Calculated properties

We ran r²SCAN on the (001) facet of Co1 Fe7 (C2/m, No. 12) (Fe termination above Fe, Fe, Fe and Co and, on the other side, Fe termination above Fe, Fe and Co) and found that its mean specific surface energy is 2.63 J m-2 and its mean tensile surface stress averaged over in-plane directions is 3.1 N/m. When Au3GeSb (C2/m) is calculated with r²SCAN, the Au 5d PDOS at EF (states/eV/Au atom) is 0.096, the Ge 4s PDOS at EF (states/eV/Ge atom) is 0.058, the Ge 4p PDOS at EF (states/eV/Ge atom) is 0.36, the Sb 5s PDOS at EF (states/eV/Sb atom) is 0.044 and the Sb 5p PDOS at EF (states/eV/Sb atom) is 0.47. When the (010) surface of HgZn4S4Se (Imm2) (7.8 Å film) is calculated with r²SCAN, the surface ionisation energy is 5.86 eV. When Ag1 Br6 Li2 Sb1 (R3, No. 146) is calculated with r²SCAN+rVV10, the ΔE_hull is 21 meV atom⁻¹, the cohesive energy per atom is 2.84 eV per atom, the density is 4.56 g/cm³ and the SOC-corrected formation energy is -1.019 eV per atom. We ran r²SCAN on BaAg4Ga2 (Cmmm) and found that its average volume per atom is 21.7 Å3/atom. When Ag1 Bi1 Ti4 (Cmmm, No. 65) is calculated with r²SCAN, the d(log moment)/d(log volume) is 1.94 and the bulk modulus (K) is 103 GPa. We ran r²SCAN with HSE06 band edges on Ni on Mg's site in akimotoite (MgSiO3) (R-3) and found that its (2+/1+) defect level above the top of the valence band is 1.14 eV, its (2+/1+) defect level below the bottom of the conduction band is 6.99 eV, its (1+/0) defect level above the top of the valence band is 1.54 eV, its (1+/0) defect level below the bottom of the conduction band is 6.60 eV, its (0/1-) defect level above the top of the valence band is 6.04 eV and its (0/1-) defect level below the bottom of the conduction band is 2.10 eV. We ran HSE06 on defect chalcopyrite HgGa2S4 (I-4) and found that its calculated smallest direct band-gap energy Eg,dir is 2.66 eV, its calculated electronic band gap Eg with SOC included is 2.63 eV and its calculated minimum direct band gap with spin-orbit coupling is 2.63 eV. Experimentally, HgGa2S4 (I-4) has a smallest direct gap of 2.84 eV (thiogallate, 300 K, optical) and a band gap of 2.79 eV (indirect).